DFT results

1. NaAlSn2S6 (I-42d, tetragonal): r2SCAN total magnetic moment 0.00 μB/formula unit
2. Ni2CuAgC8N8 (Amm2, orthorhombic): rVV10 total magnetic moment 0.00 μB/formula unit
3. Sc2GaAs (Cmcm, orthorhombic): r2SCAN total magnetic moment 0.00 μB/formula unit
4. Cu7Zn4Si (P-1, triclinic): r2SCAN total magnetic moment 0.00 μB/formula unit